According to DFT-PBE, K2Ni3Se4 (space group Fddd) has a total spin moment of 0.00 μB per formula unit.